According to isotropic Eliashberg theory in r2SCAN, Nb6C5H [C2/m] has a superconducting critical temperature Tc from the isotropic Eliashberg equations of 9.9 K.

At the isotropic Eliashberg theory in r2SCAN level, InAs2Se2 [R-3m] (spin-orbit: if heavy) shows a superconducting critical temperature Tc from the isotropic Eliashberg equations of 1.2 K.

According to isotropic Eliashberg theory in r2SCAN, Ta2Al4C5 [R-3m] has a superconducting critical temperature Tc from the isotropic Eliashberg equations of 8.0 K.

According to isotropic Eliashberg theory in PBEsol, Mg6Rh5Au [Cmmm] has a superconducting critical temperature Tc from the isotropic Eliashberg equations of 0.0 K.

At the isotropic Eliashberg theory in PBEsol level, Hf2GaC [P63/mmc] shows a superconducting critical temperature Tc from the isotropic Eliashberg equations of 0.0 K.

At the isotropic Eliashberg theory in r2SCAN level, Pt3Ga7 [Im-3m] shows a superconducting critical temperature Tc from the isotropic Eliashberg equations of 0.0 K.